Within r²SCAN+rVV10, hexagonal LaCu2(10-11) on cubic NaCl(100) is found to have a minimum atom–atom distance between film and substrate of 2.94 Å and an interfacial dipole shift of 0.754 eV.
tetragonal TaRu(110) on palmierite-type Ba3P2O8(01-15) was studied in r²SCAN+rVV10, where its minimum atom–atom distance between film and substrate equals 2.11 Å and its interfacial dipole shift equals 2.43 eV.
tetragonal TiGa3(001) on orthorhombic Sr3Sn2O7(100) was studied in r²SCAN+rVV10, where its minimum atom–atom distance between film and substrate equals 1.74 Å and its interfacial dipole shift equals 2.37 eV.
Pm-3n Nb3Te(110) on Pnma CaTiO3(100) was studied in r²SCAN+rVV10, where its minimum atom–atom distance between film and substrate equals 2.01 Å and its interfacial dipole shift equals -0.332 eV.
face-centered cubic Au(111) on tetragonal Sr4As2O(001) was studied in r²SCAN+rVV10, where its minimum atom–atom distance between film and substrate equals 2.58 Å and its interfacial dipole shift equals 2.53 eV.
Within r²SCAN+rVV10, hexagonal Pm(0001) on cubic SrO(100) is found to have a minimum atom–atom distance between film and substrate of 2.48 Å and an interfacial dipole shift of 3.13 eV.
Pm-3m LaPd3(100) on P-421m BaSe3(100) was studied in r²SCAN+rVV10, where its minimum atom–atom distance between film and substrate equals 2.43 Å and its interfacial dipole shift equals -2.51 eV.
Within r²SCAN+rVV10, D03 Fe3Si(111) on rhombohedral MgAl2Se4(0001) is found to have a minimum atom–atom distance between film and substrate of 2.56 Å.
hexagonal WN(0001) on polar orthorhombic ZrO2(210) was studied in r²SCAN+rVV10, where its minimum atom–atom distance between film and substrate equals 1.97 Å and its interfacial dipole shift equals 1.46 eV.
Fd-3m YNi2(100) on Pnma Sb2S3(100) was studied in r²SCAN+rVV10, where its minimum atom–atom distance between film and substrate equals 2.16 Å and its interfacial dipole shift equals -1.66 eV.
cubic BaSe(100) on cubic Si(111) was studied in r²SCAN+rVV10, where its minimum atom–atom distance between film and substrate equals 2.45 Å.
Within r²SCAN+rVV10, trigonal Sb2Te(0001) on tetragonal FeGa3(111) is found to have a minimum atom–atom distance between film and substrate of 2.47 Å and an interfacial dipole shift of 0.60 eV.
cubic ScPt(111) on tetragonal Bi2O2Te(101) was studied in r²SCAN+rVV10, where its minimum atom–atom distance between film and substrate equals 1.89 Å.
Within r²SCAN+rVV10, hexagonal Pt2B(0001) on cubic PbSe(111) is found to have a minimum atom–atom distance between film and substrate of 2.75 Å and an interfacial dipole shift of 1.39 eV.
Within r²SCAN+rVV10, orthorhombic SrSn(001) on cubic Rb2S(111), lattice match 2 is found to have a minimum atom–atom distance between film and substrate of 2.87 Å and an interfacial dipole shift of 2.13 eV.
face-centered cubic Pt(100) on cubic Cu3NbSe4(110), lattice match 4 was studied in r²SCAN+rVV10, where its minimum atom–atom distance between film and substrate equals 2.35 Å and its interfacial dipole shift equals 0.572 eV.
Within r²SCAN+rVV10, hexagonal Co(0001) on rhombohedral Sb2TeSe2(0001) is found to have a minimum atom–atom distance between film and substrate of 2.68 Å.
cubic HoTl(110) on bixbyite Gd2O3(110) was studied in r²SCAN+rVV10, where its minimum atom–atom distance between film and substrate equals 2.16 Å and its interfacial dipole shift equals 2.83 eV.
Within r²SCAN+rVV10, face-centered cubic Au(111) on orthorhombic RbO(011) is found to have a minimum atom–atom distance between film and substrate of 3.46 Å and an interfacial dipole shift of 3.51 eV.
Pm-3m VIr3(110) on R3m GeTe(11-20) was studied in r²SCAN+rVV10, where its minimum atom–atom distance between film and substrate equals 2.47 Å and its interfacial dipole shift equals 0.08 eV.
D03-ordered Fe3Al(110) on cubic MgTe2(110) was studied in r²SCAN+rVV10, where its minimum atom–atom distance between film and substrate equals 2.52 Å and its interfacial dipole shift equals 0.46 eV.
face-centered cubic Rh(111) on cubic K2PtCl6(111) was studied in r²SCAN+rVV10, where its minimum atom–atom distance between film and substrate equals 2.41 Å and its interfacial dipole shift equals 0.40 eV.
Within r²SCAN+rVV10, cubic Fe(110) on rhombohedral GeTe(11-20) is found to have a minimum atom–atom distance between film and substrate of 2.35 Å and an interfacial dipole shift of 0.263 eV.
orthorhombic Cu3Sn(100) on trigonal ZrS2(0001) was studied in r²SCAN+rVV10, where its minimum atom–atom distance between film and substrate equals 2.37 Å and its interfacial dipole shift equals -0.67 eV.